First-principles data

r2SCAN with spin–orbit coupling run on SeS2 (space group C2) finished: electrical conductivity per relaxation time σ/τ of the undoped material at 900 K = 0.00038 ×10¹⁸ per Ω m s
r2SCAN with spin–orbit coupling run on Nb2 S9 (space group P1̄) (remark: The undoped crystal's own electrons and holes change the coefficient by 10 μV/K or more up to 10¹⁸ per cm³ at 900 K, and the second set's often at heavier doping and lower temperature too. Those values hang on the gap, and on giving electrons and holes the same relaxation time. r2SCAN usually makes a gap too narrow. HSE06 gives these bands a gap of 2.04 eV) finished: intrinsic σ/τ along the most conductive axis at 600 K = 2.5e-05 ×10¹⁸ per Ω m s, intrinsic σ/τ along the most conductive axis at 900 K = 0.0026 ×10¹⁸ per Ω m s, second-highest principal conductivity over scattering time at 600 K without doping = 1.3e-05 ×10¹⁸ per Ω m s, second-highest principal conductivity over scattering time at 900 K without doping = 0.0013 ×10¹⁸ per Ω m s, undoped σ/τ along the least conducting axis at 600 K = 1.1e-05 ×10¹⁸ per Ω m s, undoped σ/τ along the least conducting axis at 900 K = 0.0011 ×10¹⁸ per Ω m s
r2SCAN with spin–orbit coupling run on rhombohedral antimony selenide (remark: The undoped crystal's own electrons and holes change the coefficient by 10 μV/K or more up to 10¹⁸ per cm³ at 300 K, up to 10¹⁹ at 600 K and up to 10²⁰ at 900 K, and the second set's often at heavier doping and lower temperature too. Those values hang on the gap, and on giving electrons and holes the same relaxation time. r2SCAN usually makes a gap too narrow. HSE06 gives these bands a gap of 0.19 eV) finished: electrical conductivity per relaxation time σ/τ of the undoped material at 300 K = 0.10 ×10¹⁸ per Ω m s, electrical conductivity per relaxation time σ/τ of the undoped material at 600 K = 0.63 ×10¹⁸ per Ω m s, electrical conductivity per relaxation time σ/τ of the undoped material at 900 K = 1.9 ×10¹⁸ per Ω m s
r2SCAN with spin–orbit coupling run on Cd1 Cu2 Se2 Si1 Te2 (space group Fmm2) (remark: The undoped crystal's own electrons and holes change the coefficient by 10 μV/K or more up to 10¹⁸ per cm³ at 600 K and up to 10¹⁹ at 900 K, and the second set's often at heavier doping and lower temperature too. Those values, of which some even have their sign reversed, hang on the gap, and on giving electrons and holes the same relaxation time. r2SCAN usually makes a gap too narrow. HSE06 gives these bands a gap of 1.08 eV) finished: intrinsic a-axis conductivity normalised by the relaxation time τ at 300 K = 5.5e-05 ×10¹⁸ per Ω m s, intrinsic a-axis conductivity normalised by the relaxation time τ at 600 K = 0.031 ×10¹⁸ per Ω m s, intrinsic a-axis conductivity normalised by the relaxation time τ at 900 K = 0.37 ×10¹⁸ per Ω m s, intrinsic electrical conductivity in the b direction divided by the relaxation time at 300 K = 3.3e-05 ×10¹⁸ per Ω m s, intrinsic electrical conductivity in the b direction divided by the relaxation time at 600 K = 0.018 ×10¹⁸ per Ω m s, intrinsic electrical conductivity in the b direction divided by the relaxation time at 900 K = 0.21 ×10¹⁸ per Ω m s
HSE06 with spin–orbit coupling run on CaAl2C2 (space group P-3m1) finished: electrical conductivity per relaxation time σ/τ of the undoped material at 900 K = 0.00097 ×10¹⁸ per Ω m s
r2SCAN with spin–orbit coupling run on Pt1 Rb2 Te2 (space group Immm) (remark: The undoped crystal's own electrons and holes change the coefficient by 10 μV/K or more up to 10¹⁹ per cm³ at 900 K, and the second set's often at heavier doping and lower temperature too. Those values hang on the gap, and on giving electrons and holes the same relaxation time. r2SCAN usually makes a gap too narrow. HSE06 gives these bands a gap of 1.57 eV) finished: electrical conductivity per relaxation time σ/τ of the undoped material at 600 K = 0.00053 ×10¹⁸ per Ω m s, electrical conductivity per relaxation time σ/τ of the undoped material at 900 K = 0.033 ×10¹⁸ per Ω m s
r2SCAN with spin–orbit coupling run on tungsten monohydride (WH) (space group P6₃/mmc) (remark: The undoped crystal's own electrons and holes change the coefficient by 10 μV/K or more up to 10²¹ per cm³ at 300 K, up to 10²¹ at 600 K and up to 10²¹ at 900 K, and the second set's often at heavier doping and lower temperature too. Those values hang on the overlap, and on giving electrons and holes the same relaxation time. r2SCAN can close a real gap) finished: electrical conductivity per relaxation time σ/τ of the undoped material at 300 K = 370 ×10¹⁸ per Ω m s, electrical conductivity per relaxation time σ/τ of the undoped material at 600 K = 380 ×10¹⁸ per Ω m s, electrical conductivity per relaxation time σ/τ of the undoped material at 900 K = 390 ×10¹⁸ per Ω m s
r2SCAN with spin–orbit coupling run on Cu3 Rb1 S2 (space group C2/m) (remark: The undoped crystal's own electrons and holes change the coefficient by 10 μV/K or more up to 10¹⁹ per cm³ at 900 K, and the second set's often at heavier doping and lower temperature too. Those values hang on the gap, and on giving electrons and holes the same relaxation time. r2SCAN usually makes a gap too narrow. HSE06 gives these bands a gap of 1.54 eV) finished: intrinsic σ/τ along the most conductive axis at 600 K = 0.0049 ×10¹⁸ per Ω m s, intrinsic σ/τ along the most conductive axis at 900 K = 0.098 ×10¹⁸ per Ω m s, second-highest principal conductivity over scattering time at 600 K without doping = 0.0031 ×10¹⁸ per Ω m s, second-highest principal conductivity over scattering time at 900 K without doping = 0.066 ×10¹⁸ per Ω m s, undoped σ/τ along the least conducting axis at 600 K = 0.0026 ×10¹⁸ per Ω m s, undoped σ/τ along the least conducting axis at 900 K = 0.058 ×10¹⁸ per Ω m s